Computed values

We ran r2SCAN+rVV10 on Pb$_{2}$GeTeSe$_{2}$ (space group No. 156) and found that its cell volume V is 170.9 Å³, its number of atoms in the cell is 6 and its volume per atom is 28.48 Å³. When MgSn4SeTe4 (space group I4mm) is calculated with PET-OMat-S (machine-learned potential), the cell volume V is 616.6 Å³ and the number of atoms in the cell is 20.